First-principles data

With hybrid DFT (HSE06), we obtain for Co2SbAsS2 (P21, No. 4) a cell volume V (12 atoms) of 184.2 Å³.
Calculations on ZnCS3 (R-3c, No. 167) with MACE-MPA-0+D3(BJ) (machine-learned potential) yield a unit cell volume (hexagonal axes) of 506.7 Å³ and a number of formula units Z of 6.
Calculations on Hf2WSi6 (C222) with DFT (r2SCAN) yield a cell volume of 269.7 Å³, a number of formula units Z of 2 and a volume per atom of 14.98 Å³.
With DFT (r2SCAN), we obtain for AlH3 (Fd-3m, No. 227) a unit-cell volume (Z = 16) of 729.6 Å³ and a volume per atom of 11.40 Å³.
Calculations on Au2In (P63/mmc, No. 194) with DFT-PBEsol yield a conventional cell volume (Z = 2) of 111.8 Å³.
Calculations on Sc4Zn3Sn (R-3m, No. 166) with DFT (r2SCAN) yield a unit cell volume (hexagonal axes, 24 atoms) of 466.8 Å³.
With DFT-PBEsol, we obtain for Ba2YNbO6 (Fm-3m, No. 225) a unit-cell volume of 594.6 Å³, a number of formula units Z of 4 and a volume per atom of 14.87 Å³.
Calculations on Co2P2SeS (P21) with DFT-PBEsol yield a cell volume of 160.6 Å³ and a number of formula units Z of 2.
With PBE+U, we obtain for NaLuNi2F8 (I422) a volume of the conventional unit cell of 293.5 Å³ and a number of atoms in the cell of 24.
With mBEEF, we obtain for CuAg (Pmmn) a unit cell volume of 57.97 Å³ and a number of atoms in the cell of 4.
With MACE-MPA-0 (machine-learned potential), we obtain for BeCdO2 (Pmn21, No. 31) a cell volume V of 85.71 Å³, a number of formula units Z of 2 and a volume per atom of 10.71 Å³.
With DFT (r2SCAN), we obtain for LaFeGe (I41md, No. 109) (remark: not the ground state) a unit cell volume (Z = 4) of 273.2 Å³ and a volume per atom of 22.77 Å³.